compound & symmetry & method & result \\
\hline
Ta4NiP (tantalum nickel phosphide) & P4/mcc, no. 124 & r²SCAN & interband ε2 (0.5 eV) 66; interband ε2 (0.75 eV) 42; interband ε2 (1 eV) 40; interband ε2 (1.25 eV) 33; interband ε2 (1.5 eV) 36; interband ε2 (2 eV) 28 \\
Sm3TiSb5 (samarium titanium antimonide) & P63/mcm, no. 193 & r²SCAN+rVV10 & interband ε2 (3 eV) 16; interband ε2 (5 eV) 11 \\
Sc3Ni20B6 (scandium nickel boride) & Fm-3m, no. 225 & r²SCAN & interband ε2 (0.5 eV) 82; interband ε2 (0.75 eV) 73; interband ε2 (1 eV) 40; interband ε2 (1.25 eV) 29; interband ε2 (1.5 eV) 29; interband ε2 (2 eV) 22 \\
AgY4SeS2 & P2/m, no. 10 & r²SCAN & interband ε2 (3 eV) 5.1; interband ε2 (5 eV) 4.8 \\
CuAu7Ga2Sb2 (copper gold gallium antimonide) & I4/mmm, no. 139 & r²SCAN & interband ε2 (0.5 eV) 106; interband ε2 (0.75 eV) 65; interband ε2 (1 eV) 53; interband ε2 (1.25 eV) 41; interband ε2 (1.5 eV) 29; interband ε2 (2 eV) 15 \\
ScHf2InN (scandium hafnium indium nitride) & P4/mmm, no. 123 & r²SCAN & interband ε2 (0.5 eV) 20; interband ε2 (0.75 eV) 23; interband ε2 (1 eV) 21; interband ε2 (1.25 eV) 17; interband ε2 (1.5 eV) 14; interband ε2 (2 eV) 14 \\
La5Bi4Sb (lanthanum bismuth antimonide) & I4/m, no. 87 & r²SCAN+rVV10 & interband ε2 (0.5 eV) 5.1; interband ε2 (0.75 eV) 12; interband ε2 (1 eV) 12; interband ε2 (1.25 eV) 13; interband ε2 (1.5 eV) 12; interband ε2 (2 eV) 9.6 \\
Ba3Mg2Au4 intermetallic & C2/m, no. 12 & r²SCAN & interband ε2 (3 eV) 4.6; interband ε2 (5 eV) 5.7 \\
Mg2RuSi2 (magnesium ruthenium silicide) & C2/m, no. 12 & r²SCAN & interband ε2 (0.5 eV) 72; interband ε2 (0.75 eV) 40; interband ε2 (1 eV) 25; interband ε2 (1.25 eV) 20; interband ε2 (1.5 eV) 17; interband ε2 (2 eV) 15 \\
TlNi2Se2 & I4/mmm & r²SCAN & interband ε2 (3 eV) 7.8; interband ε2 (5 eV) 3.8 \\
Mn2TiSn intermetallic & Fm-3m, no. 225 & r²SCAN & interband ε2 (0.5 eV) 21; interband ε2 (0.75 eV) 30; interband ε2 (1 eV) 29; interband ε2 (1.25 eV) 22; interband ε2 (1.5 eV) 19; interband ε2 (2 eV) 21 \\
BaAu3In & Cmcm & r²SCAN & interband ε2 (3 eV) 6.1; interband ε2 (5 eV) 4.7 \\
Pt2NiSn intermetallic & P4/mmm, no. 123 & r²SCAN & interband ε2 (0.5 eV) 26; interband ε2 (0.75 eV) 30; interband ε2 (1 eV) 37; interband ε2 (1.25 eV) 43; interband ε2 (1.5 eV) 49; interband ε2 (2 eV) 42 \\
Sn2PO4 & C2, no. 5 & r²SCAN+rVV10 & interband ε2 (3 eV) 0.42; interband ε2 (5 eV) 1.5 \\
Y2Cu3Al5 intermetallic & Ibam, no. 72 & r²SCAN & interband ε2 (0.5 eV) 80; interband ε2 (0.75 eV) 39; interband ε2 (1 eV) 28; interband ε2 (1.25 eV) 20; interband ε2 (1.5 eV) 14; interband ε2 (2 eV) 14 \\
La2CuAu4Al3 & P-4m2 & r²SCAN & interband ε2 (3 eV) 7.0; interband ε2 (5 eV) 7.5 \\
YV6Sn6 intermetallic & P6/mmm, no. 191 & r²SCAN & interband ε2 (0.5 eV) 76; interband ε2 (0.75 eV) 42; interband ε2 (1 eV) 41; interband ε2 (1.25 eV) 28; interband ε2 (1.5 eV) 22; interband ε2 (2 eV) 16 \\
Ca3Ni4Si2 (calcium nickel silicide) & C2/m, no. 12 & r²SCAN & interband ε2 (3 eV) 8.7; interband ε2 (5 eV) 5.2 \\
CoPdGe4 & R-3m & r²SCAN & interband ε2 (0.5 eV) 63; interband ε2 (0.75 eV) 35; interband ε2 (1 eV) 31; interband ε2 (1.25 eV) 30; interband ε2 (1.5 eV) 28; interband ε2 (2 eV) 18 \\
Ba2Ag6InAl intermetallic & C2/m, no. 12 & r²SCAN & interband ε2 (0.5 eV) 86; interband ε2 (0.75 eV) 58; interband ε2 (1 eV) 31; interband ε2 (1.25 eV) 24; interband ε2 (1.5 eV) 19; interband ε2 (2 eV) 12 \\
Ti2S (titanium sulfide) & Pnma, no. 62 & r²SCAN & interband ε2 (3 eV) 16; interband ε2 (5 eV) 7.8 \\
ZrTaCr4 & F-43m & r²SCAN & interband ε2 (0.5 eV) 16; interband ε2 (0.75 eV) 25; interband ε2 (1 eV) 31; interband ε2 (1.25 eV) 35; interband ε2 (1.5 eV) 44; interband ε2 (2 eV) 47 \\
Sr2Rh5Zn5 intermetallic & Pmmm, no. 47 & r²SCAN & interband ε2 (0.5 eV) 56; interband ε2 (0.75 eV) 51; interband ε2 (1 eV) 44; interband ε2 (1.25 eV) 34; interband ε2 (1.5 eV) 27; interband ε2 (2 eV) 17 \\
Y3MgRu2 intermetallic & P4/mmm, no. 123 & r²SCAN & interband ε2 (0.5 eV) 75; interband ε2 (0.75 eV) 30; interband ε2 (1 eV) 26; interband ε2 (1.25 eV) 20; interband ε2 (1.5 eV) 17; interband ε2 (2 eV) 15 \\
CaAgAl6 & P4/mmm & r²SCAN & interband ε2 (0.5 eV) 27; interband ε2 (0.75 eV) 37; interband ε2 (1 eV) 33; interband ε2 (1.25 eV) 27; interband ε2 (1.5 eV) 26; interband ε2 (2 eV) 37 \\
K3Sb2 (potassium antimonide) & C2/c, no. 15 & r²SCAN+rVV10 & interband ε2 (0.5 eV) 8.0; interband ε2 (0.75 eV) 0.96; interband ε2 (1 eV) 0.12; interband ε2 (1.25 eV) 0.25; interband ε2 (1.5 eV) 1.6; interband ε2 (2 eV) 1.5 \\
MgRhTe (magnesium rhodium telluride) & F-43m, no. 216 & r²SCAN & interband ε2 (3 eV) 5.3; interband ε2 (5 eV) 11 \\
RuPt2Al4 intermetallic & R-3m, no. 166 & r²SCAN & interband ε2 (0.5 eV) 17; interband ε2 (0.75 eV) 19; interband ε2 (1 eV) 23; interband ε2 (1.25 eV) 22; interband ε2 (1.5 eV) 15; interband ε2 (2 eV) 13 \\
ScNiIrGa intermetallic & I-4m2, no. 119 & r²SCAN & interband ε2 (0.5 eV) 30; interband ε2 (0.75 eV) 27; interband ε2 (1 eV) 34; interband ε2 (1.25 eV) 28; interband ε2 (1.5 eV) 22; interband ε2 (2 eV) 16 \\
CaLaCuGe (calcium lanthanum copper germanide) & F-43m, no. 216 & r²SCAN & interband ε2 (3 eV) 9.7; interband ε2 (5 eV) 6.9 \\
La5Sn3I & P63/mcm & r²SCAN & interband ε2 (0.5 eV) 19; interband ε2 (0.75 eV) 20; interband ε2 (1 eV) 25; interband ε2 (1.25 eV) 20; interband ε2 (1.5 eV) 17; interband ε2 (2 eV) 15 \\
BaAg2Zn & R3m & r²SCAN & interband ε2 (0.5 eV) 57; interband ε2 (0.75 eV) 43; interband ε2 (1 eV) 36; interband ε2 (1.25 eV) 17; interband ε2 (1.5 eV) 15; interband ε2 (2 eV) 8.7 \\